Computed values

## SiGe7 in R3
r²SCAN results
unit cell volume (hexagonal axes): 497.4 Å³
number of formula units Z: 3
volume per atom: 20.73 Å³

## chalcopyrite MgSiAs2 in I-42d
r2SCAN+rVV10 results
cell volume: 371.2 Å³
number of formula units Z: 4
volume per atom: 23.20 Å³

## ZrRh2Cu in P4/mmm
r²SCAN results
unit cell volume: 59.00 Å³
number of atoms in the cell: 4
volume per atom: 14.75 Å³

## MgZnSi2N4 in Pc
r2SCAN+rVV10 results
conventional cell volume: 166.1 Å³
number of formula units Z: 2

## Mo4InAlC2 in P-6m2, no. 187
GGA-PBEsol results
unit cell volume: 109.6 Å³
number of formula units Z: 1

## Co3NiCu in Imm2, no. 44
GGA-PBE results
conventional cell volume: 110.8 Å³
number of atoms in the cell: 10

## RbKGeS3 in C2/m, no. 12
r2SCAN+rVV10 results
volume of the conventional unit cell: 686.4 Å³
number of atoms in the cell: 24

## Mg3Cd3Zn4Sn2 in I4/mmm
WC results
unit-cell volume (24 atoms): 465.9 Å³
volume per atom: 19.41 Å³

## Cu2HgGeTeS3 in Cm, no. 8
HSE results
unit cell volume: 354.9 Å³
number of atoms in the cell: 16
volume per atom: 22.18 Å³

## chalcopyrite zinc silicon phosphide
WC results
volume of the conventional unit cell: 301.8 Å³
number of atoms in the cell: 16

## PbGeP2 in I-42d, no. 122
MS1 results
cell volume: 384.8 Å³
number of atoms in the cell: 16

## NiMoO3 in P21/m, no. 11
r2SCAN+U results
unit cell volume (20 atoms): 224.8 Å³